Computed values

| Compound | Space group | Theory | Remark | Result |
|---|---|---|---|---|
| Pt4TeS3Se4 | P3m1 | DFT-PBEsol | - | cell volume V 235.9 Å³; number of formula units Z 1 |
| γ′-trinickel aluminide | Pm-3m | DFT (LDA) | - | cell volume V (Z = 1) 42.00 Å³ |
| TiMo7 | P4/mmm | DFT-HSE06 | - | cell volume V (8 atoms) 123.1 Å³; volume per atom 15.38 Å³ |
| CsCu4As2 | P63/mmc | r2SCAN+rVV10 | - | cell volume V (Z = 2) 267.0 Å³; volume per atom 19.07 Å³ |
| Mg5CdO6 | Amm2 | BLYP+D3(BJ) | - | cell volume V 288.2 Å³; number of atoms in the cell 24 |
| CaPbTi2O5S | Amm2 | PBE+U | - | cell volume V 305.3 Å³; number of atoms in the cell 20; volume per atom 15.26 Å³ |
| NaLuF4 | I41/amd | DFT-r2SCAN | - | cell volume V (Z = 4) 302.4 Å³; volume per atom 12.60 Å³ |
| Cu13Si2 | P-1 | DFT-r2SCAN | - | cell volume V (15 atoms) 173.2 Å³ |
| ordered WS0.5Se1.5 | P-6m2 | GFN1-xTB (tight binding) | - | cell volume V 220.0 Å³; number of atoms in the cell 12; volume per atom 18.33 Å³ |
| Cd3Zn2S4Te | R3m | PET-MAD-S 1.6 (machine-learned potential) | - | cell volume V (hexagonal axes) 741.7 Å³; number of atoms in the cell 30; volume per atom 24.72 Å³ |
| CsIrS2 | P6_3/mmc | PET-MAD-S 1.6 (machine-learned potential) | - | cell volume V (Z = 2) 179.5 Å³ |
| CoPd | P4/mmm | PET-OMat-S (machine-learned potential) | - | cell volume V (Z = 1) 26.62 Å³ |
| Pb2SiGeO6 | Fm-3m | vdW-DF | - | cell volume V 471.1 Å³; number of formula units Z 4; volume per atom 11.78 Å³ |
| W4V2CN | P-3m1 | DFT-HSE06 | - | cell volume V (8 atoms) 102.3 Å³; volume per atom 12.79 Å³ |
| TaWNb2Si4P4 | I4mm | DFT-PBEsol | - | cell volume V 350.7 Å³; number of formula units Z 2 |
| BaPb2Te2Se | Immm | DFT-PBEsol | - | cell volume V (12 atoms) 410.0 Å³; volume per atom 34.16 Å³ |
| Ba2NiSeO6 | Fm-3m | GAM | not the ground state | cell volume V 536.2 Å³; number of formula units Z 4; volume per atom 13.41 Å³ |
| TlCu2InCl6 | R-3 | DFT-PBEsol | - | cell volume V (hexagonal axes, 30 atoms) 808.1 Å³; volume per atom 26.94 Å³ |
| MgV2N4 | R-3m | r2SCAN+rVV10 | - | cell volume V (hexagonal axes) 249.1 Å³; number of atoms in the cell 21 |
| SnSSe | P-3m1 | r2SCAN+D3(BJ) | - | cell volume V 147.7 Å³; number of formula units Z 2 |
| TaNb3AsP3 | Cm | DFT-r2SCAN | - | cell volume V 260.9 Å³; number of formula units Z 2; volume per atom 16.31 Å³ |
| antimony telluride | C2/m | rev-vdW-DF2 | - | cell volume V 327.2 Å³; number of formula units Z 2 |
| BaCu2O2 | I41/amd | DFT-r2SCAN | - | cell volume V 329.3 Å³; number of atoms in the cell 20 |
| KScPb2Se6 | Amm2 | MACE-MPA-0 (machine-learned potential) | - | cell volume V (Z = 2) 731.6 Å³ |